{"compound": "YAlGeO5", "space_group": "Pbam", "method": "HSE06", "electronic permittivity": 3.52, "refractive index": 1.88, "birefringence": 0.049, "reflectance below the gap": 0.093, "electronic polarisability [Å³ per formula unit]": 9.22}
{"compound": "F3SV", "space_group": "P21/c", "method": "HSE06", "electronic permittivity": 3.31, "refractive index": 1.82, "birefringence": 0.220, "reflectance below the gap": 0.084, "electronic polarisability [Å³ per formula unit]": 7.67}
{"compound": "Cl7Cs3Mg2", "space_group": "I4/mmm", "method": "r2SCAN and r2SCAN+rVV10", "electronic permittivity": 2.73, "ionic permittivity": 3.76, "refractive index": 1.65, "birefringence": 0.011, "reflectance below the gap": 0.060, "electronic polarisability [Å³ per formula unit]": 29.8}
{"compound": "Cd4O5Zn", "space_group": "I4", "method": "r2SCAN", "electronic permittivity": 5.69, "ionic permittivity": 16.6, "refractive index": 2.39, "birefringence": 0.005, "reflectance below the gap": 0.167, "electronic polarisability [Å³ per formula unit]": 18.1}
{"compound": "rock-salt CaTe", "space_group": "Fm-3m", "method": "r2SCAN and r2SCAN+rVV10", "electronic permittivity": 5.92, "ionic permittivity": 5.30, "refractive index": 2.43, "birefringence": 0.000, "reflectance below the gap": 0.174, "electronic polarisability [Å³ per formula unit]": 9.49}
{"compound": "BaSrMgSbAs", "space_group": "Cmc21", "method": "r2SCAN and r2SCAN+rVV10", "electronic permittivity": 8.41, "ionic permittivity": 6.33, "refractive index": 2.90, "birefringence": 0.092, "reflectance below the gap": 0.237, "electronic polarisability [Å³ per formula unit]": 28.2}
{"compound": "orthorhombic perovskite InO3Y", "method": "r2SCAN", "electronic permittivity": 4.22, "ionic permittivity": 31.7, "refractive index": 2.06, "birefringence": 0.046, "reflectance below the gap": 0.119, "electronic polarisability [Å³ per formula unit]": 7.99}
{"compound": "AlF9Y2", "space_group": "P-3m1", "method": "HSE06", "electronic permittivity": 1.85, "refractive index": 1.36, "birefringence": 0.004, "reflectance below the gap": 0.023, "electronic polarisability [Å³ per formula unit]": 10.9}